{"compound": "K2CoIrS4", "space_group": "P2/m", "system": "(111) surface, no spin", "method": "r²SCAN+rVV10", "surface energy [J/m²]": 0.62}
{"compound": "ZrYCl2", "space_group": "R3m", "system": "nanosheet, number of layers: 1", "method": "PBE+D3(BJ)", "cleavage energy [J/m²]": 0.28}